{"formula": "orthorhombic Ti5Ir (010) surface", "sg": "Cmmm", "xc": "r2SCAN meta-GGA", "remark": "on (010), next to Ti", "CH4 dissociation barrier relative to the adsorbed molecule at the r2SCAN level [eV]": 0.33, "dissociative adsorption barrier of gas-phase CH4 (r2SCAN) [eV]": 0.198, "final-state energy for CH4 dissociation onto adjacent sites (r2SCAN) [eV]": -1.77, "ETS for CH4 dissociation in r2SCAN [eV]": 0.20}